LaY2Mg6 (P6/mmm) by r²SCAN → modulus of elasticity in shear 25.3 GPa, tensile modulus 62.1 GPa, Poisson's ratio 0.23, mass density 3.15 g/cm^3, modulus of hydrostatic compression 37.4 GPa, Ranganathan–Ostoja-Starzewski anisotropy index 0.50